First-principles data

We ran DFT-r2SCAN on nickel tin antimonide (Ni12SnSb3) [P4/mmm] and found that its (ρλ)_max (worst transport axis) is 19.8 ×10⁻¹⁶ Ω m².
When Ga6Ge4O15 [P3] is calculated with DFT-HSE06, the computed E_gap is 4.03 eV.
When HfWS2Te2 [P-3m1] (on the lattice of WMoS2Te2) is calculated with r²SCAN+D3(BJ), the mean nearest-neighbor separation is 2.660 Å and the mean distance d_avg of the 6 nearest atoms from the Hf site is 2.881 Å.
When Be3Ge2O7 [P2_1] is calculated with DFT-r2SCAN, the bulk elastic modulus is 109 GPa.
We ran r²SCAN and r²SCAN+rVV10 on bismuth indium selenide (Bi3InSe6) [Cmc2_1] and found that its maximum polar LO phonon wavenumber is 235 1/cm.
When potassium strontium hafnium hydride (K2SrHfH8) [I-4] is calculated with DFT-r2SCAN, the n(K 3p) per atom summed over filled states is 6.0, the occupied K 3p band center relative to the valence band maximum is -12.74 eV, the n(Hf 5d) per atom summed over filled states is 3.0, the occupied Hf 5d band center relative to the valence band maximum is -0.87 eV, the n(H 1s) per atom summed over filled states is 1.4 and the occupied H 1s band center relative to the valence band maximum is -1.31 eV.
When a thin (001)-oriented layer of scandium monogermanide (ScGe) (about 10 Å thick) is calculated with r²SCAN-L, the work function is 2.76 eV.
We ran DFT-PBEsol on La2GeMoO8 [I-4] (+1.6% biaxial strain in the (001) plane) and found that its computed minimum direct band gap is 2.685 eV.
When Ca2Ag2USe6 [C2/m] is calculated with r²SCAN+rVV10, the occupied Se 4p band center relative to the valence band maximum is -2.29 eV.
We ran DFT-r2SCAN on intermetallic Ta2ReBe2 [P4/mbm] and found that its formation energy is -0.45 eV per atom.
When CoCdP2O7 [C2] is calculated with r²SCAN+U, the D_calc is 4.53 g/cm^3 and the formation energy with respect to competing phases is 1 meV/atom.
We ran r²SCAN+rVV10 on C12H11HgI2N9O [P-1] and found that its electric field gradient (EFG) V_zz at oxygen nuclei is -14.4 ×10²¹ V/m², its EFG asymmetry parameter η at the O site is 0.81, its magnitude of e²qQ/h at the O site is 8.92 MHz and its frequency of the uppermost O NQR line is 2.43 MHz.
When ZrAsO4F [C2/m] is calculated with DFT-r2SCAN, the rms displacement of Zr along the a axis at 298 K is 0.064 Å, the rms displacement u_rms of Zr along [010] at T = 298 K is 0.062 Å, the √⟨u_c²⟩ of Zr at 298 K is 0.069 Å, the rms displacement of As along the a axis at 298 K is 0.061 Å, the rms displacement u_rms of As along [010] at T = 298 K is 0.067 Å and the √⟨u_c²⟩ of As at 298 K is 0.058 Å.
We ran DFT-r2SCAN on TaW2Mo5 [I4/mmm] (remark: without LO-TO splitting) and found that its maximum zone-center phonon frequency (no LO-TO splitting) is 262 1/cm.
We ran DFT-PBEsol on cadmium lanthanum lead oxide (CdLa2PbO6) [R3] and found that its G_VRH is 35.66 GPa, its Young's modulus E in the Hill approximation is 95.86 GPa, its elastic constant C11 is 197.6 GPa, its elastic constant C12 is 120.9 GPa and its elastic constant C13 is 70.21 GPa.
When the (010) surface plane of thallium manganese chloride (TlMnCl3) [Pnma] (7.5 Å film) is calculated with optPBE-vdW, the total magnetic moment per atom is 1.00 Bohr magnetons per atom.
We ran Boltzmann equation in PET-MAD, on a structure that the potential relaxed and DFT didn't on Th2CN4 [P-3m1] (temperature: 300) and found that its wave-like tunneling fraction of κ_L at 300 K from the Boltzmann transport equation with a machine learning potential is 4.18 %, its four-phonon scattering rate normalized to the total rate for heat-carrying phonons at 300 K (BTE with MLP force constants) is 8.3 %, its thermal-conductivity-weighted median phonon mean free path at 300 K from the BTE with a machine-learning interatomic potential is 25.7 nm, its lattice thermal conductivity κ_a at 300 K (Boltzmann transport, ML potential) is 7.44 W/m-K, its κ_ph,b (300 K, MLIP + BTE) is 7.44 W/m-K and its phonon thermal conductivity along the c axis at 300 K from the BTE with an ML potential is 4.28 W/m-K.
When yttrium tin carbide (Y2SnC) [R-3m] is calculated with PET-OMat-S (machine-learned potential), the G_VRH is 45.08 GPa, the Young's modulus E in the Hill approximation is 112.2 GPa, the elastic constant C11 is 145.0 GPa, the elastic constant C12 is 39.03 GPa, the elastic constant C13 is 38.19 GPa and the elastic constant C33 is 137.4 GPa.
We ran DFT-r2SCAN on Al4P3As [R3m] (-0.5% biaxial strain in the (0001) plane) and found that its lowest q = 0 optical phonon frequency ν_opt (minus sign if imaginary) is 74.68 1/cm, its mean κ_lat (T = 300 K) is 58.64 W/m-K, its κ_L perpendicular to c at 300 K is 70.26 W/m-K and its average κ_L at 300 K (isotopically pure) is 58.64 W/m-K.
We ran DFT-r2SCAN on Zr5SiSb3 [P6_3/mcm] and found that its formation energy is -0.90 eV per atom.
When strontium zinc antimonide (SrZn2Sb2) [Pnma] (temperature: 300, bands: hse06, carriers: electrons, doping: 19) is calculated with AMSET without the carriers' screening of phonons (r²SCAN's bands fitted to HSE06's, with spin-orbit coupling), the n-type carrier mobility at 300 K computed with AMSET is 152 cm² V⁻¹ s⁻¹, the μ_e (AMSET, 300 K, second-best axis) is 78 cm² V⁻¹ s⁻¹, the fraction of electron scattering due to polar phonons in the pure crystal at 300 K is 88 %, the electron POP scattering rate at 300 K (undoped crystal) is 39.4 per ps, the electron mobility at n = 10¹⁹ cm⁻³ and 300 K (AMSET) is 133 cm² V⁻¹ s⁻¹ and the AMSET n-type conductivity at 300 K for n = 10¹⁹ cm⁻³ is 213 S/cm.
We ran r²SCAN+rVV10 on Ca8As5At [I-4] and found that its ΔE_hull is 13 meV/atom, its D_calc is 4.07 g/cm^3 and its DFT+SOC formation energy is -1.399 eV per atom.
We ran DFT-r2SCAN on intermetallic Ag4Ga3Al [C2/m] and found that its optical absorption per unit volume of a small spherical particle in water between 400 and 700 nm is 8.0 μm²/μm³ and its optical absorption per unit volume of a small spherical particle in water between 700 and 1350 nm is 2.4 μm²/μm³.
We ran PET-OMat-S (machine-learned potential) on Ga4In2N3Sb3 [P3m1] and found that its formation energy is 0.13 eV per atom.
We ran r²SCAN+rVV10 on SiTe [R3m] and found that its total magnetic moment per atom is 0.00 Bohr magnetons per atom.
We ran DFT-r2SCAN on Sn5MnCo4Cu10S20 [I-4] and found that its Co spin moment magnitude (with SOC) is 2.25 μ_B and its Mn spin moment magnitude (with SOC) is 4.13 μ_B.
We ran DFT-r2SCAN on intermetallic V5WAl2 [P-4m2] and found that its shortest V–V distance is 2.27 Å, its NN V–W separation is 2.48 Å and its NN V–Al separation is 2.66 Å.
When RbGeB3O7 [Pna2_1] is calculated with DFT-r2SCAN, the elastic stiffness C11 is 66.0 GPa, the elastic stiffness C12 is 19.9 GPa, the elastic stiffness C13 is 17.8 GPa, the elastic stiffness C22 is 38.7 GPa, the elastic stiffness C23 is 14.6 GPa and the elastic stiffness C33 is 124 GPa.
When electrons in the conduction band of alpha-magnesium bismuthide is calculated with r²SCAN + SOC (remark: The undoped crystal's own electrons and holes change the coefficient by 10 μV/K or more up to 10²⁰ per cm³ at 300 K, up to 10²⁰ at 600 K and up to 10²⁰ at 900 K, and the second set's often at heavier doping and lower temperature too. Those values hang on the overlap, and on giving electrons and holes the same relaxation time. r2SCAN can close a real gap. HSE06 gives these bands no gap), the Seebeck coefficient S at T = 600 K and doping concentration 1e+18 cm⁻³ is -77 μV/K, the Seebeck coefficient S at T = 600 K and doping concentration 1e+19 cm⁻³ is -79 μV/K, the Seebeck coefficient S at T = 600 K and doping concentration 1e+20 cm⁻³ is -92 μV/K and the Seebeck coefficient S at T = 600 K and doping concentration 1e+21 cm⁻³ is -60 μV/K.
We ran r²SCAN+rVV10 on yttrium mercury telluride (YHgTe2) [P-1] and found that its shortest Hg–Hg distance is 2.62 Å, its NN Hg–Te separation is 2.71 Å and its NN Y–Te separation is 3.05 Å.
When RbSbB2O6 [Cc] is calculated with DFT-r2SCAN, the elastic stiffness C46 is 30.8 GPa.
When titanium vanadium oxide (TiVO4) [P2_1/c] is calculated with r²SCAN+U, the total magnetic moment per atom is 0.00 Bohr magnetons per atom.